Simulation summary

Cu2GeTe2Se (space group Imm2)
functional: hybrid DFT (HSE06)
κ-weighted median phonon MFP (HSE06, BTE, 300 K): 79.5 nm
4-phonon to total scattering rate ratio τ_4ph⁻¹/τ_tot⁻¹ for heat-carrying modes at room temperature (HSE06): 12.7 %

KCaWReO8 (space group P2/c)
functional: hybrid DFT (HSE06)
κ-weighted median phonon MFP (HSE06, BTE, 300 K): 2.5 nm
four-phonon scattering fraction for heat-carrying phonons at room temperature (BTE, HSE06): 22.4 %